First-principles data

formula, symmetry, functional, remark, result
Li2Mg, Cmcm, GGA-PBE, -, cell volume V (12 atoms) 245.4 Å³
Co1 Fe1 Pd4 Ta2, Cmmm, HSE, -, cell volume V (Z = 2) 236.1 Å³; volume per atom 14.76 Å³
S4 Sc1 Tl5, C2/m, r2SCAN+rVV10, -, cell volume V 540.8 Å³; number of atoms in the cell 20
TiB, Pnma, RPBE, -, cell volume V (8 atoms) 86.88 Å³
W2Nb, P-3m1, GGA-PBEsol, -, cell volume V 48.53 Å³; number of formula units Z 1
Mg2 Se8 Ti3, P213, r²SCAN, -, cell volume V 1235 Å³; number of atoms in the cell 52; volume per atom 23.75 Å³
Cd1 Na2 Pb1, F-43m, r²SCAN, -, cell volume V (Z = 4) 400.3 Å³; volume per atom 25.02 Å³
Ge1 Pt1 Zr1, F-43m, SevenNet-l3i5 (machine-learned potential), -, cell volume V (Z = 4) 239.5 Å³
half-Heusler LiCdP, -, revPBE+D3, -, cell volume V 212.6 Å³; number of atoms in the cell 12
Ag18 K4 Te11, Fm-3m, r2SCAN+rVV10, -, cell volume V (Z = 8) 6518 Å³; volume per atom 24.69 Å³
Na1 P5 Si2, Cm, r2SCAN+rVV10, -, cell volume V (16 atoms) 345.1 Å³
B12 Hf1 Nb8, Immm, r²SCAN, -, cell volume V 443.5 Å³; number of formula units Z 2
cubic strontium titanium oxide, Pm-3m, rigid-ion Morse (force field), -, cell volume V (5 atoms) 60.36 Å³; volume per atom 12.07 Å³
ordered Zr0.75Ti0.25Si, Cm, GGA-PBEsol, doubtful: it relaxed to a cell whose proportions differ from the given one's by over 8%, cell volume V (16 atoms) 266.2 Å³
D03 Mg3Y, Fm-3m, r²SCAN, -, cell volume V (Z = 4) 391.2 Å³; volume per atom 24.45 Å³
Ca2 Mo1 O6 Ta1, P21/c, r2SCAN+U, -, cell volume V (Z = 2) 245.2 Å³; volume per atom 12.26 Å³
Ba2 Mg1 O8 P2, P21/c, r²SCAN, -, cell volume V 761.8 Å³; number of atoms in the cell 52; volume per atom 14.65 Å³
LaIrSiN, P4/nmm, r²SCAN, -, cell volume V (8 atoms) 132.6 Å³
HfSi (hafnium monosilicide), Cmmm, PET-OMat-S (machine-learned potential), doubtful: it relaxed to a cell whose proportions differ from the given one's by over 8%, cell volume V 71.11 Å³; number of formula units Z 2
Cr2 Ge1 S2 Se4 V1, P1, MACE-MPA-0 (machine-learned potential), -, cell volume V 199.8 Å³; number of formula units Z 1
C2 P1 Ta3, P63/mmc, N12, -, cell volume V 145.1 Å³; number of formula units Z 2
AgTaO3 (silver tantalate), R-3c, r²SCAN, -, "cell volume V (hexagonal axes, Z = 6) 363.3 Å³; volume per atom 12.11 Å³"
K1 O5 Sc3, C2/m, r2SCAN+rVV10, -, cell volume V (36 atoms) 487.4 Å³
ordered W0.75Mo0.25B2, P3m1, GGA-PBE, -, cell volume V (12 atoms) 110.9 Å³
h-boron nitride, -, r2SCAN+rVV10, -, cell volume V (4 atoms) 35.39 Å³; volume per atom 8.848 Å³
O2 Pb1 Sn1, P4mm, DFT-LDA, -, cell volume V (Z = 1) 70.49 Å³; volume per atom 17.62 Å³
Sb2O5 (diantimony pentoxide), P42/mnm, HSE, -, cell volume V 377.7 Å³; number of formula units Z 4
Cu2 Ge1 Hg1 Se3 Te1, Cm, PET-MAD-S 1.6 (machine-learned potential), -, cell volume V (16 atoms) 393.3 Å³; volume per atom 24.58 Å³
Li5 Sb1, R32, PET-MAD-S 1.6 (machine-learned potential), -, "cell volume V (hexagonal axes, 18 atoms) 328.4 Å³"
Cd2 Se3 Sn1, I4/mmm, GGA-PBE, -, cell volume V 300.2 Å³; number of atoms in the cell 12
InCu3O2, P2, GGA-PBE, -, cell volume V (12 atoms) 193.9 Å³
Ga2Se3, C2/m, r²SCAN, -, cell volume V 459.5 Å³; number of atoms in the cell 20